Calculations on NaCaTa2N4 (R-3m) with PBEsol yield a cell volume (hexagonal axes, 24 atoms) of 283.0 Å³.